First-principles data

Y3Fe7Ga2 in R-3m | r²SCAN | Y 4d partial density of states at the Fermi level per eV per Y atom 0.35 | Fe 3d partial density of states at the Fermi level per eV per Fe atom 0.60 | Ga 4s partial density of states at the Fermi level per eV per Ga atom 0.038 | Ga 4p partial density of states at the Fermi level per eV per Ga atom 0.33
Mg2Pt2Ga3 in C2/m | vdW-DF-C09 | DOS near E_F (about ±0.2 eV) 0.256 states/eV per atom
Mg1 Ni1 O4 Pd1 in #74, temperature: 600 K | r2SCAN+U | size of cubic forces relative to harmonic forces in per cent for classical thermal motion 22 | 4ph percentage of the scattering rate of heat-carrying modes 7 | wave-like tunneling share of κ_L in percent 3
Bi4 Ca3 in #63 | HSE | calculated SOC-corrected band gap 0.00 eV
Al1 Ir2 Ni2 Ti2 Zn1 in #115 | r²SCAN | electric field gradient V_zz at Ni -2.82 ×10²¹ V/m² | asymmetry parameter η of the Ni EFG tensor 0.34 | abs(C_Q) for Ni 11.0 MHz | frequency of the uppermost Ni NQR line 5.62 MHz | asymmetry parameter η of the Zn EFG tensor 0.00
Cu1 Pd1 Pt4 in #123 | r²SCAN | real dielectric function ε_1(633 nm) -21 | imaginary part of the dielectric constant at a wavelength of 633 nm 20
HfZn2Ga2 in Cmcm | r²SCAN | real dielectric function ε_1(633 nm) 2.3 | imaginary part of the dielectric constant at a wavelength of 633 nm 24
Ni6 Ta1 Ti1 in #187 | r²SCAN | ε_2 at 0.5 eV excluding the intraband (Drude) term 14 | ε_2 at 0.75 eV excluding the intraband (Drude) term 24 | ε_2 at 1 eV excluding the intraband (Drude) term 24 | ε_2 at 1.25 eV excluding the intraband (Drude) term 40 | ε_2 at 1.5 eV excluding the intraband (Drude) term 46 | ε_2 at 2 eV excluding the intraband (Drude) term 41